DFT results

When iron sesquisulfide (Cmc21) is calculated with DFT (r2SCAN), the conventional cell volume (Z = 4) is 431.0 Å³.
We ran PET-OMat-S (machine-learned potential) on Mn2Pd3Ag5Au (Cm) and found that its conventional cell volume (22 atoms) is 363.5 Å³ and its volume per atom is 16.52 Å³.
When cubic calcium titanium oxide (Pm-3m) is calculated with PW91, the conventional cell volume (5 atoms) is 58.38 Å³.
We ran PBE+U on Ho3Mn2O7 (Cmcm) and found that its conventional cell volume (48 atoms) is 610.1 Å³.
When CaZnSe2 (I-42d) is calculated with DFT (PBEsol), the conventional cell volume (Z = 4) is 394.3 Å³.
When RuRh4Ti5 (P4/mmm) is calculated with DFT (PBEsol), the conventional cell volume is 143.9 Å³ and the number of atoms in the cell is 10.
We ran GFN1-xTB (tight binding) on boron nitride (P-6m2) and found that its conventional cell volume is 37.00 Å³ and its number of formula units Z is 2.
We ran PET-OMat-S (machine-learned potential) on MgMn3SSe3 (P3m1) and found that its conventional cell volume (8 atoms) is 202.9 Å³.
When ZnGaAlO4 (P4122) is calculated with DFT (r2SCAN), the conventional cell volume (Z = 4) is 274.4 Å³.